Calculated properties

Zn0.625Pt0.375O (P63mc), random alloy by DFT (r2SCAN) (remark: The cell didn't keep the structure that is given, since its atoms moved up to 1.5 Å from their sites, the atoms of one kind of site moved 0.52 Å together and it was strained by 6%, so its values are those of a distorted form) → mean lengths of the given structures bonds (Zn–O) 2.06 Å, mean lengths of the given structures bonds (Pt–O) 2.25 Å
β-Al₀.₇₅In₀.₂₅GaO₃/β-Al₀.₂₅Ga₁.₇₅O₃, coherently strained to (2̄01)-oriented β-Al₀.₂₅In₀.₂₅Ga₁.₅O₃ by a dielectric-dependent hybrid with spin–orbit coupling (remark: this method failed a lab check: barrier for holes) → hole barrier from the first layer into the second 0.069 eV